Task: estimate the r2SCAN+U result for RbCoRu2O8 (No. 12).
Answer: spin polarisation at Fermi level -100 %

Task: estimate the r2SCAN result for Rh4Cu3 (I4/mmm).
Answer: spin polarisation at Fermi level 6 %